DFT results

GGA-PBEsol run on orthorhombic SrPdAl₃ intermetallic (space group Fmm2, #42) finished: unit cell volume = 410.1 Å³, number of atoms in the cell = 20
GGA-PBEsol run on zinc-blende CuCl (space group F4̄3m, #216) finished: unit cell volume (Z = 4) = 149.9 Å³